First-principles data

We ran DFT-PBE on Fe2 Na3 O6 Sb1 in C2/m and found that its unit cell volume is 280.3 Å³, its number of atoms in the cell is 24 and its volume per atom is 11.68 Å³. When Pb2 Se1 Te1 in P4/nmm is calculated with PET-OMat-S (machine-learned potential), the cell volume V is 262.4 Å³ and the number of formula units Z is 2. We ran DFT-PBEsol on Zr4TiZn in P4/mmm and found that its conventional cell volume (Z = 1) is 119.4 Å³. When Ca1 O6 Sr2 Te1 in R-3 is calculated with DFT-r2SCAN, the unit cell volume (hexagonal axes, 30 atoms) is 418.5 Å³. When CaZn in Pm-3m is calculated with LDA+U, the volume of the unit cell (2 atoms) is 44.64 Å³. We ran DFT-r2SCAN on Hg3 Lu4 O11 Sr2 in R-3m and found that its unit cell volume (hexagonal axes, Z = 3) is 964.8 Å³. We ran DFT-PBEsol on RuNi4Pd in P4/mmm and found that its unit cell volume is 69.77 Å³, its number of formula units Z is 1 and its volume per atom is 11.63 Å³. When Rh1 Zr2 in P6222 is calculated with DFT-PBEsol, the cell volume V is 345.8 Å³, the number of atoms in the cell is 18 and the volume per atom is 19.21 Å³. We ran r2SCAN+rVV10 on γ-gallium(II) selenide and found that its unit cell volume (hexagonal axes, 12 atoms) is 294.2 Å³. When alpha-Sn in Fd-3m is calculated with PBE+SOC, the volume of the conventional unit cell (8 atoms) is 298.6 Å³. We ran PET-OMat-S (machine-learned potential) on beta-LiAg in Pm-3m and found that its unit-cell volume is 32.20 Å³ and its number of atoms in the cell is 2. When Br2 H6 S1 Se1 in R3m is calculated with r2SCAN+D3(BJ) (remark: doubtful: it relaxed to a cell whose proportions differ from the given one's by over 8%), the unit cell volume (hexagonal axes) is 465.6 Å³, the number of formula units Z is 3 and the volume per atom is 15.52 Å³.